Formula & Space group & Theory & Remark & Total spin moment [μB per formula unit] \\
\hline
Mn3Co3AsP2 & P-6, #174 & WC & another spin order may be lower & 9.22 \\